Calculated properties

According to r2SCAN+rVV10, Sr2CoN in P4/mmm has an absorption of a small sphere in water (400 to 700 nm) of 28 μm²/μm³ and an absorption of a small sphere in water (700 to 1350 nm) of 12 μm²/μm³. According to DFT (r2SCAN), AlZnON in Pca2$_{1}$ has a magnetic moment of 0.0 μB per atom. According to DFT (LDA), HfCaN$_{2}$ in R-3m (ordered R-3m structure) has a calculated band gap of 0.4 eV. At the r2SCAN+rVV10 level, Ni3P2Se8 in P-3m1 (at 300 K) shows a median free path (heat carriers) of 29 nm, a median speed (heat carriers) of 1.6 km/s and a median lifetime (heat carriers) of 17 ps. At the DFT (r2SCAN) level, Ga$_{3}$CoSc in Pm-3m shows a states at the Fermi level per eV per atom of its element (Sc 3d) of 0.39, a states at the Fermi level per eV per atom of its element (Co 3d) of 0.86, a states at the Fermi level per eV per atom of its element (Ga 4s) of 0.044 and a states at the Fermi level per eV per atom of its element (Ga 4p) of 0.14. According to MACE-MPA-0 (machine-learned potential), SnBeBaO$_{4}$ in Cm has a volume of 17 Å³ per atom. According to r2SCAN+rVV10 and PBEsol+U, MnSrBaTe$_{3}$ in Cmcm has a highest polar longitudinal frequency of 203 cm-1. At the r2SCAN with HSE06 band edges level, the H$_{\mathrm{i}}$ defect in MoSrN$_{3}$ in P1 shows a transition level above valence band (+1/0) of 1.38 eV and a transition level below conduction band (+1/0) of 0.05 eV. According to r2SCAN+rVV10, Zn4(P2S6)3 in C2/m has an elastic constant (C11) of 38.7 GPa, an elastic constant (C12) of 9.4 GPa, an elastic constant (C13) of 7.2 GPa, an elastic constant (C22) of 72.0 GPa, an elastic constant (C23) of 7.0 GPa and an elastic constant (C33) of 28.2 GPa. According to DFT (r2SCAN), Zn$_{4}$Au$_{8}$Ca in I4/mmm has a resistivity times mean free path along worst axis of 13.8 ×10⁻¹⁶ Ω m². At the r2SCAN+rVV10 shifted to the HSE06 gap level, RbCs$_{2}$Sb$_{2}$Cl$_{9}$ in P-3m1 shows an onset of direct absorption at 1 per μm of 3.01 eV, a calculated onset above band gap of 0.10 eV, an onset of direct absorption at 10 per μm of 3.23 eV, a direct absorption at 589 nm of 0.00 per μm and an efficiency of an ideal solar cell 0.5 μm thick by direct absorption of 4.3 %. According to DFT (r2SCAN), Mg2Zr2Ag in I4/mmm has a width of hyperbolic range of 0.00 eV and a mean interband ε2 from 800 to 2500 nm of 39. At the r2SCAN+rVV10 level, Ni(001) bonded to LiGaO$_{2}$(010) (β-NaFeO2 structure) shows a spacing of 1.69 Å. At the DFT (LDA) level, Mo$_{2}$ScSi$_{2}$ in P4/mbm shows a volume of 15 Å³ per atom. At the DFT (PBEsol) level, C$_{4}$Nb$_{2}$TiW in Cm, #8 shows a density of states within about 0.2 eV of the Fermi level of 0.758 states/eV per atom, a shear modulus (Hill average) of 124.8 GPa, a Young's modulus (Hill average) of 327.7 GPa, a Poisson's ratio (Hill average) of 0.313, a longitudinal speed of sound in a polycrystal of 7.178 km/s and a transverse speed of sound in a polycrystal of 3.745 km/s. At the DFT (r2SCAN) level, CrCo$_{3}$Se$_{4}$ in P-43m shows an electron density of states mass of 6.8 m_e, an effective density of conduction states at 300 K of 4.4e+20 per cm³, a distance to the next conduction band of its spin of 0.02 eV, a hole mass of 3.3 m_e, a hole density of states mass of 5.4 m_e and an effective density of valence states at 300 K of 3.2e+20 per cm³. At the DFT (LDA) level, Ge$_{2}$Si$_{5}$C$_{5}$Sn$_{2}$ in R3m shows a density of states within about 0.4 eV of the Fermi level of 0.128 states/eV per atom. At the DFT (r2SCAN) level, TaPbSe$_{2}$ in P-6m2 shows a longitudinal speed of sound of 3.26 km/s. At the DFT (r2SCAN) level, Al$_{3}$AuY$_{3}$Ge$_{2}$ in P-62m shows a calculated band gap with spin-orbit coupling of 0.00 eV. At the DFT (r2SCAN) level, Ir$_{2}$Co$_{3}$ in C2/m shows a mean Bader charge (Co) of 0.37 e and a mean Bader charge (Ir) of -0.55 e. According to DFT (r2SCAN), Y2FePt3Ge4 in P-4m2 has a states at the Fermi level of 0.44 per eV per atom. According to DFT (r2SCAN), a (111)-oriented surface of tripotassium vanadate (K$_{3}$VO$_{4}$) in P2$_{1}$3 (remark: may be polar) has a surface energy of 0.4 J/m². At the DFT (r2SCAN) level, FeNi7 in Fm-3m shows a wavelength (dip in reflectance) of 430 nm and a reflectance (dip in reflectance) of 62 %. According to DFT (r2SCAN), PtThSi in I4$_{1}$md has a resistivity times mean free path along worst axis of 30.1 ×10⁻¹⁶ Ω m². At the r2SCAN+D3(BJ)-ATM level, the Cd$_{\mathrm{Ga}}$ defect (site 1 of 3) in SnGa$_{3}$La$_{4}$ in Pmm2 (sublattice concentration 1/12) shows a substitution energy of 1.0 eV. At the hybrid DFT (HSE06) level, TbKGeS$_{4}$ in P2$_{1}$ shows an electronic permittivity of 4.42, a refractive index of 2.10, a birefringence of 0.274, a reflectance below the gap of 0.126 and an electronic polarisability of 22.1 Å³ per formula unit. According to DFT (r2SCAN), CrW$_{4}$Ta in P4/mmm has a formation energy of 0.0 eV per atom. At the r2SCAN+SOC level, dimolybdenum carbide (Mo$_{2}$C) in P-3m1 shows a volume of 12 Å³ per atom. According to r2SCAN+rVV10, Cr$_{2}$LiNaO$_{7}$ in Cmcm has a magnetic moment of 0.0 μB per atom. According to DFT (LDA), SnFeMnNb in F-43m has a volume of 14 Å³ per atom. At the DFT (r2SCAN) level, CuUPN in P4/nmm shows a nearest neighbours (U–N) of 2.24 Å and a nearest neighbours (Cu–P) of 2.36 Å. According to r2SCAN+rVV10, SnNi$_{2}$Se$_{3}$ in R-3m has an interband ε2 (3 eV) of 11 and an interband ε2 (5 eV) of 6.0.